monoclinic Au5Sr4Ge2 [P2/m]
functional: r2SCAN
states at the Fermi level: 0.39 per eV per atom

tetragonal AlIn2Mg5 [I4/mmm]
functional: r2SCAN
states at the Fermi level: 0.39 per eV per atom

hexagonal Pt3Mn [P63/mmc]
functional: r2SCAN
states at the Fermi level: 0.83 per eV per atom

La2Rh4AuSn3 [P-4m2]
functional: r2SCAN
states at the Fermi level: 0.50 per eV per atom

cubic OsV [Pm-3m]
functional: r2SCAN
states at the Fermi level: 0.76 per eV per atom

monoclinic FeMnSe4 [P2/m]
functional: r²SCAN+rVV10
states at the Fermi level: 0.31 per eV per atom

rhombohedral PaCs6O6 [R-3]
functional: r²SCAN+rVV10
states at the Fermi level: 0.54 per eV per atom

tetragonal IrLiSb [P4/nmm]
functional: r2SCAN
states at the Fermi level: 0.46 per eV per atom

orthorhombic ZnNi3 [Pmmn]
functional: r2SCAN
states at the Fermi level: 0.95 per eV per atom

hexagonal Bi6Ti6Zr [P6/mmm]
functional: r2SCAN
states at the Fermi level: 0.46 per eV per atom

LiIrPt2 [Cmmm]
functional: r2SCAN
states at the Fermi level: 0.50 per eV per atom

MgPt2Al9 [I41/amd]
functional: r2SCAN
states at the Fermi level: 0.24 per eV per atom